We ran HSE06 hybrid DFT on Al10MgGeN12 (P-42m, tetragonal) and found that its net magnetic moment is 0.00 μB per formula unit.
We ran r2SCAN meta-GGA on Pt3Sc3SiP2 (P-62m, hexagonal) and found that its net magnetic moment is 0.00 μB per formula unit.
We ran r2SCAN+rVV10 on Y2GeAs (Cmcm, orthorhombic) and found that its net magnetic moment is 0.00 μB per formula unit.
When Li2Ru2Si2B (I4/mmm) is calculated with r2SCAN meta-GGA, the net magnetic moment is 0.00 μB per formula unit.